{"formula": "orthorhombic Sc6Ni2PdZn3", "sg": "Cmmm", "xc": "LDA (VWN)", "remark": "doubtful: it includes the strain energy of another functional's geometry", "energy of mixing from Sc2PdZn and Sc2NiZn in the P4/mmm structure [meV/atom]": 7.463}